Au₄K₂Rb₄BrCl (space group Imm2, No. 44); DFT-HSE06 (remark: doubtful: it includes the strain energy of another functional's geometry); excess enthalpy over a mechanical mixture of I4/mmm Rb₆Au₄BrCl and I4/mmm K₆Au₄BrCl 2.251 meV per atom